Crystal & Space group & Functional & Remark & Result \\
\hline
Ge₃Te₂Se & P3̄m1 & r2SCAN+rVV10 & - & density ρ 6.18 g/cm³; E_hull (compound itself excluded from the hull) 65 meV/atom; E_coh 3.36 eV/atom \\
Mg₂Pd₃As₂ & C2/m & r²SCAN & - & palladium 4d occupation number per atom 9.4; band center ε_4d − EF of occupied Pd states -3.38 eV; arsenic 4s occupation number per atom 1.7; band center ε_4s − EF of occupied As states -11.50 eV; arsenic 4p occupation number per atom 4.0; band center ε_4p − EF of occupied As states -3.89 eV \\
Co₂WGa & P4/mmm & r²SCAN & - & unsigned on-site spin magnetic moment (Co, w/ SOC) 1.24 Bohr magnetons \\
Hf₅NbAu₂ & P4̄m2 & PET-OMAD-S (machine-learned potential) & - & atomic volume 19 Å3/atom \\
Hf2Ni2GaSb & I-42d & r²SCAN & - & average net Bader charge per Hf atom 1.62 e; average net Bader charge per Ni atom -1.15 e; average net Bader charge per Ga atom -0.35 e; average net Bader charge per Sb atom -0.58 e \\
P6₃/mmc Dy (0001) on top of P6/mmm TaB₂ (101̄1), lattice match 3 & - & r2SCAN+rVV10 & - & work of separation (WoS) 3.22 J/m2; closest atomic contact across the interface 2.55 Å; work function difference (Dy minus TaB₂) -1.19 eV \\
Sr2NiO4 & Fd-3m & r2SCAN+U & metallic, and in good metals electrons carry most of the heat & B/G 2.86; vl 5.71 km s⁻¹; shear sound velocity 2.79 km s⁻¹; vm 3.13 km s⁻¹; Debye temperature 375 K; lower limit of lattice thermal conductivity 1.0 W/(m·K) \\
Au₁₂In₃Sn & Pmm2 & r²SCAN & - & atomic volume 19 Å3/atom \\